Computed values

Al₂Ga₂PSb₃ in Amm2
functional: r2SCAN
remark: doubtful: it includes the strain energy of another functional's geometry
energy of mixing ΔE_mix (reference states: Ga₄PSb₃ and Al₄PSb₃, both in space group Amm2): 5.853 meV atom⁻¹